Computed values

Crystal & Symmetry & System & Functional & Result \\
\hline
Cs2La2SSe3 & P3m1 & +0.75% biaxial strain in the (0001) plane & HSE12 & calculated direct band gap 3.703 eV \\
Al3SbSeS2 & Cm & - & r2SCAN+rVV10 & average distance from the Sb site to its 4 nearest neighbors 2.800 Å \\